Q: What does r²SCAN+rVV10 shifted to the HSE06 gap give for Ba2CdUS5 in Cmc21?
A: The computed absorption onset energy minus bandgap is 0.13 eV, the direct optical absorption onset E<sub>onset</sub> at 10 μm⁻¹ is 2.94 eV and the direct absorption coefficient at 589 nm is 0.00 per μm.

Task: estimate the r²SCAN+rVV10 shifted to the HSE06 gap result for Np<sub>2</sub>Tl<sub>3</sub>RbSe<sub>6</sub> in No. 12.
Answer: computed absorption onset energy minus bandgap 0.25 eV, direct optical absorption onset E<sub>onset</sub> at 10 μm⁻¹ 2.48 eV, direct absorption coefficient at 589 nm 6.9 per μm and theoretical maximum power conversion efficiency of a 0.5 μm thick solar cell from direct absorption 25.6 %

Q: What does r²SCAN+rVV10 shifted to the HSE06 gap give for Bi<sub>2</sub>CaS<sub>4</sub> in No. 166?
A: The computed absorption onset energy minus bandgap is 0.38 eV, the direct optical absorption onset E<sub>onset</sub> at 10 μm⁻¹ is 2.84 eV, the direct absorption coefficient at 589 nm is 0.31 per μm and the theoretical maximum power conversion efficiency of a 0.5 μm thick solar cell from direct absorption is 15.9 %.

Task: estimate the r²SCAN+rVV10 shifted to the HSE06 gap result for Sn<sub>2</sub>PbSrSe<sub>4</sub> in No. 10.
Answer: computed absorption onset energy minus bandgap 0.27 eV, direct optical absorption onset E<sub>onset</sub> at 10 μm⁻¹ 1.63 eV, direct absorption coefficient at 589 nm 29 per μm and theoretical maximum power conversion efficiency of a 0.5 μm thick solar cell from direct absorption 14.6 %

Q: What does r²SCAN+rVV10 shifted to the HSE06 gap give for Np<sub>2</sub>TlBr<sub>6</sub> in No. 12?
A: The computed absorption onset energy minus bandgap is 0.07 eV, the direct absorption coefficient at 589 nm is 2.5 per μm and the theoretical maximum power conversion efficiency of a 0.5 μm thick solar cell from direct absorption is 28.2 %.

Task: estimate the r²SCAN+rVV10 shifted to the HSE06 gap result for C<sub>6</sub>H<sub>18</sub>FeHgN<sub>4</sub>S<sub>5</sub>Sb<sub>2</sub> in No. 2.
Answer: computed absorption onset energy minus bandgap 0.42 eV, direct optical absorption onset E<sub>onset</sub> at 10 μm⁻¹ 3.96 eV, direct absorption coefficient at 589 nm 0.00 per μm and theoretical maximum power conversion efficiency of a 0.5 μm thick solar cell from direct absorption 3.7 %

Task: estimate the r²SCAN shifted to the HSE06 gap result for Na2O4PuY in P2/m.
Answer: computed absorption onset energy minus bandgap 0.02 eV, direct optical absorption onset E<sub>onset</sub> at 10 μm⁻¹ 3.39 eV, direct absorption coefficient at 589 nm 0.00 per μm and theoretical maximum power conversion efficiency of a 0.5 μm thick solar cell from direct absorption 7.6 %

Task: estimate the r²SCAN shifted to the HSE06 gap result for PbCl2-type YbH<sub>2</sub>.
Answer: computed absorption onset energy minus bandgap 0.11 eV, direct optical absorption onset E<sub>onset</sub> at 10 μm⁻¹ 2.01 eV, direct absorption coefficient at 589 nm 17 per μm and theoretical maximum power conversion efficiency of a 0.5 μm thick solar cell from direct absorption 22.5 %

Q: What does r²SCAN+U shifted to the HSE06 gap give for Mn<sub>3</sub>Zn<sub>3</sub>O<sub>8</sub> in No. 12?
A: The computed absorption onset energy minus bandgap is 0.43 eV, the direct optical absorption onset E<sub>onset</sub> at 10 μm⁻¹ is 2.47 eV, the direct absorption coefficient at 589 nm is 4.1 per μm and the theoretical maximum power conversion efficiency of a 0.5 μm thick solar cell from direct absorption is 18.0 %.

Task: estimate the r²SCAN shifted to the HSE06 gap result for AgFrF<sub>3</sub> in No. 140.
Answer: computed absorption onset energy minus bandgap 0.13 eV, direct optical absorption onset E<sub>onset</sub> at 10 μm⁻¹ 2.50 eV, direct absorption coefficient at 589 nm 0.00 per μm and theoretical maximum power conversion efficiency of a 0.5 μm thick solar cell from direct absorption 16.9 %

Q: What does r²SCAN+rVV10 shifted to the HSE06 gap give for SbPoBr in No. 156?
A: The computed absorption onset energy minus bandgap is 0.47 eV, the direct optical absorption onset E<sub>onset</sub> at 10 μm⁻¹ is 1.75 eV, the direct absorption coefficient at 589 nm is 21 per μm and the theoretical maximum power conversion efficiency of a 0.5 μm thick solar cell from direct absorption is 16.2 %.

Task: estimate the r²SCAN+rVV10 shifted to the HSE06 gap result for NpCsCl<sub>6</sub> in No. 166.
Answer: computed absorption onset energy minus bandgap 0.73 eV, direct optical absorption onset E<sub>onset</sub> at 10 μm⁻¹ 3.64 eV, direct absorption coefficient at 589 nm 0.00 per μm and theoretical maximum power conversion efficiency of a 0.5 μm thick solar cell from direct absorption 3.2 %

Task: estimate the r²SCAN+rVV10 shifted to the HSE06 gap result for AgLi<sub>2</sub>SbSe<sub>4</sub> in No. 82.
Answer: computed absorption onset energy minus bandgap 0.03 eV, direct optical absorption onset E<sub>onset</sub> at 10 μm⁻¹ 2.17 eV, direct absorption coefficient at 589 nm 7.2 per μm and theoretical maximum power conversion efficiency of a 0.5 μm thick solar cell from direct absorption 26.1 %

Q: What does r²SCAN+rVV10 shifted to the HSE06 gap give for Mg3SnTe4 in I-42m?
A: The computed absorption onset energy minus bandgap is 0.68 eV, the direct optical absorption onset E<sub>onset</sub> at 10 μm⁻¹ is 2.18 eV, the direct absorption coefficient at 589 nm is 1.2 per μm and the theoretical maximum power conversion efficiency of a 0.5 μm thick solar cell from direct absorption is 12.5 %.

Task: estimate the r²SCAN shifted to the HSE06 gap result for LiCuZrSe3 in P21/m.
Answer: computed absorption onset energy minus bandgap 0.66 eV, direct optical absorption onset E<sub>onset</sub> at 10 μm⁻¹ 2.17 eV, direct absorption coefficient at 589 nm 9.6 per μm and theoretical maximum power conversion efficiency of a 0.5 μm thick solar cell from direct absorption 16.0 %

Task: estimate the r²SCAN+rVV10 shifted to the HSE06 gap result for PmTl<sub>3</sub>Se<sub>3</sub> in No. 11 (remark: 4f levels left out).
Answer: computed absorption onset energy minus bandgap 0.56 eV, direct optical absorption onset E<sub>onset</sub> at 10 μm⁻¹ 2.61 eV, direct absorption coefficient at 589 nm 1.8 per μm and theoretical maximum power conversion efficiency of a 0.5 μm thick solar cell from direct absorption 15.1 %

Q: What does r²SCAN+rVV10 shifted to the HSE06 gap give for In<sub>2</sub>NaKBr<sub>6</sub> in No. 146?
A: The computed absorption onset energy minus bandgap is 0.26 eV, the direct optical absorption onset E<sub>onset</sub> at 10 μm⁻¹ is 2.49 eV, the direct absorption coefficient at 589 nm is 0.00 per μm and the theoretical maximum power conversion efficiency of a 0.5 μm thick solar cell from direct absorption is 10.6 %.

Q: What does r²SCAN+rVV10 shifted to the HSE06 gap give for MoS2 in P-6m2?
A: The computed absorption onset energy minus bandgap is 0.56 eV, the direct optical absorption onset E<sub>onset</sub> at 10 μm⁻¹ is 2.20 eV, the direct absorption coefficient at 589 nm is 2.0 per μm and the theoretical maximum power conversion efficiency of a 0.5 μm thick solar cell from direct absorption is 14.0 %.